[DFT-HSE06] Tl2Cu2ZrS4 [C2/m]: calculated minimum vertical gap between the valence and conduction bands = 1.06 eV, calculated band gap with SOC = 1.05 eV, calculated smallest same-k valence-to-conduction gap with SOC = 1.05 eV
[PBE0] Ag8Pt(BC4N4)7(CN)4 [Cm]: calculated minimum vertical gap between the valence and conduction bands = 1.87 eV, crystallographic density Dx = 2.10 g/cm³, decomposition energy ΔEd (compound minus competing phases) = 588 meV atom⁻¹